DFT results

HSE06 run on AuSnSb (space group No. 198) finished: electronic density of states near the Fermi level (within about 0.4 eV) = 0.335 states/eV per atom
r2SCAN+rVV10 run on Sr2TeSe (space group R-3m) finished: average Bader volume per Sr atom = 20.1 Å^3, average Bader volume per Te atom = 51.0 Å^3, average Bader volume per Se atom = 43.2 Å^3
r2SCAN run on ZrNb3Ir6 (space group No. 11) finished: ρλ along the worst axis = 24.5 ×10⁻¹⁶ Ω m²
r2SCAN run on Rb3YbV2O8 (space group P-3m1) finished: Bader partial charge averaged over Rb sites = 0.87 e, Bader partial charge averaged over Yb sites = 2.22 e, Bader partial charge averaged over V sites = 2.23 e, Bader partial charge averaged over O sites = -1.16 e